According to r2SCAN+rVV10 with HSE06 band edges, the tetragonal Nb₃B₂(100)/orthorhombic Ag₂BaSnS₄(001) interface (remark: this method failed a lab check: a barrier's change between two metals on one substrate) has an electron barrier height of 0.829 eV and a hole barrier height of 0.492 eV. According to r2SCAN+rVV10 with HSE06 band edges, P63/mmc AuSn(10-11) on Cmc21 Ag2GeS3(100) (remark: this method failed a lab check: a barrier's change between two metals on one substrate) has an electron barrier height of 0.355 eV and a hole barrier height of 1.27 eV. At the r2SCAN with HSE06 band edges level, Sc5Si3 on diamond(111) (remark: this method failed its lab check) shows an electron barrier height of 4.15 eV and a hole barrier height of 1.15 eV. At the r2SCAN with hybrid band edges level, amorphous Al0.9Hf0.1O1.55 on 4H-SiC (remark: a learned potential made the glass; this method failed a lab check: barrier for electrons) shows an electron barrier height of 0.958 eV. According to r2SCAN with HSE06 band edges, RhSi on Si(111), with segregated Mg (remark: this method failed its lab check) has an electron barrier height of 0.70 eV and a hole barrier height of 0.42 eV. According to r2SCAN+rVV10 with HSE06 band edges, the face-centered cubic Rh(100)/cubic Sc₂O₃(100) interface, fit 2 (remark: this method failed a lab check: a barrier's change between two metals on one substrate) has an electron barrier height of 2.47 eV and a hole barrier height of 3.21 eV. According to r2SCAN+rVV10 with HSE06 band edges, Cr(110) in contact with orthorhombic perovskite-structured LaScO₃(100) has an electron barrier height of 1.46 eV. According to HSE06, the interface of Ti5Si3(10-11) on Si(001) (remark: an idealized interface; the same calculation in r2SCAN failed its lab check) has an n-type SBH of 0.19 eV and a Schottky barrier height for holes of 0.96 eV. According to r2SCAN+rVV10 with HSE06 band edges, the CsCl-type ErMg(111)/orthorhombic OsAs₂(010) interface (remark: this method failed a lab check: a barrier's change between two metals on one substrate; 4f levels left out) has an electron barrier height of 0.31 eV and a hole barrier height of 0.94 eV. At the r2SCAN+rVV10 with HSE06 band edges level, Cu₃Au(111) in contact with Ti-ended orthorhombic perovskite-structured CaTiO₃(010) shows an electron barrier height of 0.47 eV. According to r2SCAN with HSE06 band edges, Zr₃Si₂ on top of AlGaAs₂(110) (remark: this method failed its lab check) has an electron barrier height of 0.89 eV and a hole barrier height of 0.85 eV. At the r2SCAN+rVV10 with HSE06 band edges level, monolayer PdSe2 on W(110) (remark: the sheet didn't stay whole; this method failed a lab check: a barrier's change between two contacts, against spectra) shows an electron barrier height of 1.17 eV and a hole barrier height of 1.07 eV. At the r2SCAN with HSE06 band edges level, CuGa₂ on top of SiGe(100) (remark: this method failed its lab check) shows an electron barrier height of 0.89 eV and a hole barrier height of 0.14 eV. According to r2SCAN+rVV10 with HSE06 band edges, Pt₃Sn(111) in contact with fluorite-structured CaF₂(111) has an electron barrier height of 4.51 eV. At the r2SCAN with hybrid band edges level, amorphous Ga0.8La0.2O0.91N0.39 on GaN (remark: a learned potential made the glass; this method failed a lab check: barrier for electrons) shows an electron barrier height of 0.682 eV. At the r2SCAN+rVV10 with HSE06 band edges level, the CsCl-type ErMg(111)/trigonal ThCu₂P₂(0001) interface (remark: this method failed a lab check: a barrier's change between two metals on one substrate; 4f levels left out) shows an electron barrier height of -0.127 eV and a hole barrier height of 0.476 eV. According to r2SCAN with HSE06 band edges, Lu on top of GaSb(100) (remark: this method failed a lab check: a barrier's change between two contacts on one III–V crystal; this method failed a lab check: a barrier's change between two nitrides or other such compounds on Si or Ge) has an electron barrier height of 0.00105 eV and a hole barrier height of 0.536 eV. According to r2SCAN+rVV10 with HSE06 band edges, the cubic TmMg(100)/hexagonal MoS₂(0001) interface (remark: this method failed a lab check: a barrier's change between two metals on one substrate; 4f levels left out) has an electron barrier height of 0.55 eV and a hole barrier height of 0.90 eV. At the r2SCAN with HSE06 band edges level, Ti2AlC on ZnO(10-10) (remark: this method failed its lab check) shows an electron barrier height of -0.10 eV and a hole barrier height of 2.60 eV. According to r2SCAN+rVV10 with HSE06 band edges, the monoclinic MoO₂(101̄)/monoclinic NiWO₄(120) interface (remark: this method failed a lab check: a barrier's change between two metals on one substrate) has an electron barrier height of 1.21 eV and a hole barrier height of 2.68 eV. At the r2SCAN+rVV10 with HSE06 band edges level, Pt(001) in contact with rutile-structured ZnF₂(110) shows an electron barrier height of 2.15 eV. At the r2SCAN+rVV10 with HSE06 band edges level, TiN(001) on NaF(001) (rock salt structure) shows an electron barrier height of 2.18 eV. According to r2SCAN+rVV10 with HSE06 band edges, the GdFeO3-type SrRuO₃(010)/cubic ZnS(100) interface (remark: this method failed a lab check: a barrier's change between two metals on one substrate) has an electron barrier height of 1.03 eV and a hole barrier height of 2.38 eV. According to r2SCAN with HSE06 band edges, ScGa₃ on top of AlSb(001) (remark: this method failed its lab check) has an electron barrier height of 1.16 eV and a hole barrier height of 0.41 eV.